crystal & symmetry & method & result \\
\hline
Pd5Ag2Sb(114) surface & #139 & RPBE & adsorption energy of O by RPBE 1.86 eV \\
TaMo5HTe8(001) surface & #2 & RPBE & adsorption energy of O by RPBE -0.52 eV; adsorption energy of C by RPBE 3.04 eV; adsorption energy of C less that of O by RPBE 3.57 eV \\